[r2SCANh] BaThO3 (space group Imma): magnetic moment = 0.00 μB/formula unit
[r2SCAN] GdYCuO4 (space group Cmcm) (remark: another spin order may be lower): total moment μ_tot = 7.00 μB per formula unit